formula  space group  system  functional  result
Al2SiO  I-42d, no. 122  hole-type charge carriers  HSE06 + SOC  Seebeck coefficient at 600 K and a carrier concentration of 1e+18 cm⁻³ 22 uV/K; Seebeck coefficient at 600 K and a carrier concentration of 1e+19 cm⁻³ 27 uV/K; Seebeck coefficient at 600 K and a carrier concentration of 1e+20 cm⁻³ 68 uV/K; Seebeck coefficient at 600 K and a carrier concentration of 1e+21 cm⁻³ 61 uV/K
lithium monouranate  Pnma, no. 62  -  HSE06  calculated lowest direct bandgap 4.04 eV
alpha-quartz germanium(IV) oxide  P3_121, no. 152  hafnium–vacancy defect pair (HfGe–VO)  r2SCAN  metastable (+2/+1) CTL above the VBM 2.68 eV; metastable (+1/0) CTL above the VBM 2.13 eV
Hf2N2O  I4/mmm  -  PET-MAD-S 1.6 (machine-learned potential)  lattice thermal conductivity at 300 K, averaged over x, y and z 17.77 W m⁻¹ K⁻¹; 300 K lattice thermal conductivity (LTC) transverse to the c axis 21.84 W m⁻¹ K⁻¹; lattice contribution to the c-axis thermal conductivity at 300 K 9.652 W m⁻¹ K⁻¹; average lattice thermal conductivity of the isotopically pure crystal at 300 K 17.85 W m⁻¹ K⁻¹
Li4Fe3Nb2V3O16  P1, no. 1  -  r2SCAN+U  energy above the convex hull 30 meV atom⁻¹; ρ 4.49 g/cm3
Li2Ga  Cmcm, no. 63  -  r2SCAN  electric field gradient Vzz at Ga 3.37 ×10²¹ V/m²; asymmetry parameter η of the Ga EFG tensor 0.73; abs(CQ) for Ga 13.9 MHz; highest nuclear quadrupole resonance frequency of gallium 7.57 MHz
ScCu4Au  F-43m, no. 216  -  r2SCAN  reflectivity (450 nm) 55 %; reflectivity (550 nm) 54 %; reflectivity (633 nm) 57 %; reflectivity (650 nm) 57 %
ErMo2Al4  I4/mmm, no. 139  -  r2SCAN  B0 143 GPa
Co3ZnGa2  P4/mmm, no. 123  -  r2SCAN  d ln M/d ln V 3.82; incompressibility K 152 GPa
double perovskite Ca3ReO6  -  -  r2SCAN  mean atomic spin moment of rhenium including its induced spin density 1 Bohr magnetons
Mg8Rh2Pt  C2/m, no. 12  -  r2SCAN  Fermi-level density of states g(EF) in the presence of SOC 0.33 per eV per atom; E_coh with spin-orbit coupling 3.09 eV per atom
Pnma Cs2S(101) on P21/c HfO2(10-1)  -  -  r2SCAN+rVV10  work of separation (WoS) 0.99 J/m^2; minimum interfacial distance 2.60 angstrom; interfacial dipole energy -3.78 eV